{"formula": "LiCoNiGe", "sg": "F-43m", "xc": "RPA@r2SCAN", "energy of mixing from LiCo2Ge and LiNi2Ge in the Fm-3m structure [meV/atom]": -2.780}